First-principles data

When LiTi2N3 [#63] is calculated with DFT-r2SCAN, the conventional cell volume (24 atoms) is 266.9 Å³. When Co8Ag [#139] is calculated with EAM (force field), the unit cell volume is 215.1 Å³ and the number of atoms in the cell is 18. We ran DFT-r2SCAN on Sr2Sc2O5 [#74] and found that its unit-cell volume (36 atoms) is 541.1 Å³. We ran r2SCAN+rVV10 on Rb2VTe3 [#2] and found that its unit cell volume is 477.6 Å³ and its number of formula units Z is 2. When 4Hb-TaSe2 [P63/mmc] is calculated with DFT-PBEsol, the volume of the unit cell (12 atoms) is 252.6 Å³. We ran MACE-MPA-0 (machine-learned potential) on MgCd4Zn2Te7 [#44] and found that its conventional cell volume is 963.1 Å³ and its number of atoms in the cell is 28. When Y4HfC4N [#87] is calculated with GAM, the cell volume is 306.7 Å³ and the number of formula units Z is 2. When SrZn4Pd [#187] is calculated with r2SCAN+SOC, the volume of the conventional unit cell is 109.8 Å³, the number of formula units Z is 1 and the volume per atom is 18.29 Å³. When FeRh2H [Immm] is calculated with DFT-r2SCAN, the cell volume (Z = 2) is 85.44 Å³ and the volume per atom is 10.68 Å³. We ran DFT-r2SCAN on SrPt2As [#122] and found that its unit cell volume (Z = 4) is 422.3 Å³. When Ac4N2O3 [#12] is calculated with MACE-MPA-0 (machine-learned potential), the unit cell volume (Z = 2) is 396.5 Å³ and the volume per atom is 22.03 Å³. We ran DFT-r2SCAN on Co8Ir [#139] and found that its unit cell volume (18 atoms) is 204.7 Å³. We ran PET-OMat-S (machine-learned potential) on RhSn [#194] and found that its conventional cell volume is 78.45 Å³ and its number of atoms in the cell is 4. When Zr6CuBi2 [#189] is calculated with DFT-PBEsol, the volume of the unit cell (Z = 1) is 195.8 Å³ and the volume per atom is 21.75 Å³. When Ti2IrSi5 [#21] is calculated with DFT-r2SCAN, the volume of the conventional unit cell (Z = 2) is 218.3 Å³ and the volume per atom is 13.65 Å³. We ran PET-OMAD-S (machine-learned potential) on Li2LuBiTe4 [P2/m] and found that its unit cell volume is 221.2 Å³ and its number of formula units Z is 1.